Computed values

Compound & Symmetry & Functional & Result \\
\hline
KO$_{8}$Se$_{2}$Y & C2/m, monoclinic & r2SCAN & average Bader volume of K 21.2 Å³; average Bader volume of Y 12.7 Å³; average Bader volume of Se 8.5 Å³; average Bader volume of O 18.5 Å³ \\
BaNi8P4 & I4/m & r2SCAN & interband contribution to ε$_{2}$ at 3 eV 9.4; interband contribution to ε$_{2}$ at 5 eV 5.1 \\
BaF$_{10}$Se$_{2}$ & C2/c, monoclinic & r2SCAN and r2SCAN+rVV10 & electronic dielectric constant 2.51; lattice contribution to the static dielectric constant 5.11; optical refractive index 1.59; birefringence Δn 0.103; electronic zero-frequency reflectivity R(0) 0.051; optical polarizability 14.5 Å³ per formula unit \\
RbTlGa2I4 & P2/m & r2SCAN+rVV10 & average Bader volume of Rb 29.0 Å³; average Bader volume of Tl 34.7 Å³; average Bader volume of Ga 25.4 Å³; average Bader volume of I 50.8 Å³ \\